When the (111) cubic Ga4GeAs3 surface (P-43m) is calculated with r2SCAN, the surface energy is 0.67 J/m².

We ran r2SCAN on the (310) tetragonal Cu2Zn2SiS2Cl2 surface (I-4m2) (remark: perhaps lowered by a distortion) and found that its surface energy is 0.29 J/m².

We ran r2SCAN on the (11-21) hexagonal HfRhGe surface (P-62m) and found that its surface energy is 1.66 J/m².

We ran r²SCAN+rVV10 on the (110) stannite-type Cu2ZnGeTe4 surface and found that its surface energy is 0.54 J/m².

We ran r2SCAN on the (110) surface of Sc4N (C2/c) and found that its surface energy is 1.35 J/m².

We ran r²SCAN+rVV10 on the (10-10) rhombohedral Pd3S8 surface (R-3) and found that its surface energy is 0.71 J/m².

We ran PBEsol on the (110) cubic Ba2SrCa surface (F-43m) (6.6 Å thick film) and found that its surface energy is 0.38 J/m².

When the (201) surface plane of cubic (BF3)(PF3) (P213) is calculated with r²SCAN+rVV10, the surface energy is 0.06 J/m².